First-principles data

At the r2SCAN+U level, monoclinic iron(III) tantalate (FeTaO4) [No. 13] shows a distance to the next valence band of its spin of 0.12 eV. According to r2SCAN, rhombohedral GaPuF6 [No. 166] has a distance to the next valence band of its spin of 0.00 eV.